## Ni14 Pt1 V1 [P4/mmm, #123]
r2SCAN with spin–orbit coupling results
spin magnetisation: 0.46 T